Computed values

r2SCAN+rVV10 run on non-crystalline (Hf0.18Ti0.07Te0.75)O2 (remark: a learned potential made the glass) finished: density (d) = 5.893 g/cm³, modulus of elasticity = 56.869 GPa, average cation coordination = 4.525, average distance between bonded atoms = 1.989 angstrom, ΔEf = -1.725 eV per atom